We ran Tersoff (force field) on Ge (space group Cmcm, No. 63) and found that its unit cell volume is 600.9 Å³ and its number of atoms in the cell is 24. We ran PET-OMAD-S (machine-learned potential) on BaCuSb (space group P-6m2, No. 187) and found that its unit cell volume is 84.54 Å³ and its number of atoms in the cell is 3. When V4Ru5Ir (space group C2/m, No. 12) is calculated with DFT-r2SCAN, the unit cell volume (Z = 2) is 270.4 Å³. We ran DFT-r2SCAN on GdYO2Cl2 (space group P4mm, No. 99) and found that its unit cell volume is 103.1 Å³, its number of atoms in the cell is 6 and its volume per atom is 17.18 Å³.